Calculated properties

Within DFT (PBEsol), Hf4Fe3Co (Pmmm) (remark: another spin order may be lower) is found to have a magnetic moment per formula unit of 0.97 μB. Within HSE06+D3, WOI2 (Pmmn) is found to have a total magnetic moment of 0.00 μB/formula unit. BaAuGa (P63/mmc) was studied in r2SCAN meta-GGA, where its net moment per formula unit equals 0.43 μB. Within DFT (PBE), MgCr2O4 (Cmc21) is found to have a total magnetic moment of 0.00 μB/formula unit.